First-principles data

We ran PBEsol+DMFT on MnCu4S5 (I-4) and found that its linear specific heat coefficient γ is 22.30 mJ/(mol K²).
We ran r2SCAN meta-GGA on BaScZn4 (P6/mmm) and found that its energy above the ground-state hull is 0.0 meV per atom, its energy of cohesion is 2.34 eV/atom, its N(EF) is 0.46 per eV per atom, its bare electronic specific heat coefficient γ is 6.48 mJ/(mol K²) and its theoretical density is 5.51 g/cc.
We ran PBEsol+DMFT on HfMoSe2Te2 (P-6m2) and found that its linear specific heat coefficient γ is 5.808 mJ/(mol K²).
We ran r2SCAN meta-GGA on Mg5ZrPd6 (Immm) and found that its energy above the ground-state hull is 2 meV per atom, its energy of cohesion is 3.95 eV/atom, its N(EF) is 0.43 per eV per atom, its bare electronic specific heat coefficient γ is 12.1 mJ/(mol K²) and its theoretical density is 7.21 g/cc.